First-principles data

formula; symmetry; theory; result
rhombohedral NaNSiO; R3m, no. 160; GGA-PBEsol; conventional cell volume (hexagonal axes, Z = 3) 192.5 Å³
tetragonal AgEuSeF; P4/nmm, no. 129; SevenNet-0 (machine-learned potential); "cell volume 161.7 Å³; number of atoms in the cell 8"
Na2C2O4; P21/c; r²SCAN; volume of the unit cell (16 atoms) 186.2 Å³
MgScCu2Ga2; P-3m1; r²SCAN+D3(BJ)-ATM+SOC; conventional cell volume (6 atoms) 94.34 Å³